r2SCAN+rVV10 predicts that K1 Sb1 Se3 Th2 (space group No. 9) has a magnetic moment of 0.00 μB/formula unit.
r2SCAN+rVV10 predicts that Pb1 Sr2 (space group No. 62) has a magnetic moment per formula unit of 0.00 μB.
r2SCANh gives TlAgMgHgS4 (space group I-4) a net moment per formula unit of 0.00 μB.
r2SCAN+rVV10 gives TiO(OH)2 (metatitanic acid) (space group No. 8) a total magnetic moment of 0.00 μB per formula unit.
DFT-r2SCAN predicts that Fe2 Ge2 Lu1 (space group No. 139) has a magnetic moment per formula unit of 5.2 μB.
DFT-r2SCAN gives Tl6Te3S (space group C2/m) a magnetic moment of 0.00 μB/formula unit.
DFT-r2SCAN predicts that Ca3MoO5 (space group P21) has a net moment per formula unit of 0.00 μB.
r2SCAN+rVV10 gives CuC10N3H9Cl2 (space group No. 5) a total spin moment of 1.0 μB/formula unit.
PBEsol+SOC gives Co3 Ir1 Ni2 (space group No. 156) (remark: another spin order may be lower) a magnetic moment of 6.56 μB per formula unit.
DFT-r2SCAN predicts that Sr14Mg27Sb28 (space group P3) has a net magnetic moment of 0.00 μB/formula unit.
HSEsol predicts that Mg1 Ni1 Tb1 (space group No. 63) (remark: other calculations of this phase find no net moment) has a magnetic moment per formula unit of 6.38 μB.
DFT-PBEsol gives As1 Ta2 Te2 (space group No. 166) a net moment of 0.00 μB/formula unit.
DFT-r2SCAN predicts that Cr3 N1 Ni2 (space group No. 213) has a total magnetic moment of 0.00 μB per formula unit.
DFT-r2SCAN gives Dy2Be2GeO7 (space group P-421m) (remark: 4f moments left out) a net magnetic moment of 0.00 μB/formula unit.
DFT-r2SCAN predicts that Ni1 P3 Si2 (space group No. 8) has a total spin moment per formula unit of 0.00 μB.
DFT-PBEsol predicts that Ca1 N2 Ta1 (space group No. 227) has a total magnetic moment per formula unit of 0.00 μB.